DFT results

According to r2SCAN shifted to the HSE06 gap, orthorhombic B3 Ba5 Cl1 O9 (C222<sub>1</sub>) has a refractive index at 589 nm (along a) of 1.77, a refractive index at 589 nm (along b) of 1.76 and a refractive index at 589 nm (along c) of 1.75.

According to r2SCAN+rVV10, tetragonal Cr1 Hf1 N1 (P4/nmm) (+1% [001] uniaxial strain) has a volume of 12 Å³ per atom.

According to r²SCAN, tetragonal B2 C1 Fe2 Sc1 (I4/mmm) has a largest spin moment within a sphere of 2.07 μB.

According to r2SCAN+rVV10 shifted to the HSE06 gap, C11H11CdNO5 (P-1) has an onset of direct absorption at 1 per μm of 4.57 eV, a theoretical onset above band gap of 0.13 eV, an onset of direct absorption at 10 per μm of 4.74 eV, a direct absorption at 589 nm of 0.00 per μm and an efficiency of an ideal solar cell 0.5 μm thick by direct absorption of 0.0 %.

According to r²SCAN, PdBe (P213) has a magnetic moment of 0.0 μB per atom.

According to r2SCAN+rVV10, monoclinic Ga1 Pd2 Te1 (P2<sub>1</sub>/c) has a shear modulus of 33 GPa and a Young's modulus of 89 GPa.

At the r²SCAN level, a neutral As-on-In antisite (site 2 of 3) in In3Al5PAs7 (Pm) (32-atom cell) shows a theoretical widest gap near the Fermi level of 0.307 eV and a theoretical gap between filled and empty levels of 0.307 eV.

At the r²SCAN level, a random substitutional alloy of Ca<sub>2</sub>Ga<sub>1.5</sub>Al<sub>0.5</sub>O<sub>5</sub> (Ima2) shows a mixing energy of 2.1 meV/atom, an interaction parameter of 0.051 eV per shared site, a density of 4.32 g/cm³ and a volume above Vegard's law of 0.1 %.

According to r2SCAN+rVV10, C3H9Cl2N5 (P-1) has an electrons per atom (filled shells, C 2p) of 2.4, a band centre from the valence band top (filled shells, C 2p) of -5.53 eV, an electrons per atom (filled shells, H 1s) of 0.5, a band centre from the valence band top (filled shells, H 1s) of -7.75 eV, an electrons per atom (filled shells, N 2p) of 3.7 and a band centre from the valence band top (filled shells, N 2p) of -6.47 eV.

According to r2SCAN+rVV10, hexagonal titanium diboride (0001) grown on hexagonal SrIn<sub>2</sub>P<sub>2</sub> (0001) (remark: this method failed a lab check: work of separation) has a work of separation of 3.01 J/m².

At the r2SCAN+rVV10 level, Pa-3 PdAs2(110) on Fm-3m Ni(110) shows a work of separation of 3.31 J/m², a shortest distance across of 2.27 Å and a contact potential of 0.50 eV.

At the HSE06 level, triclinic Mg2 Mn1 O6 V1 (P1) shows an electronic permittivity of 5.63, a refractive index of 2.37, a birefringence of 0.171, a reflectance below the gap of 0.166 and an electronic polarisability of 14.4 Å³ per formula unit.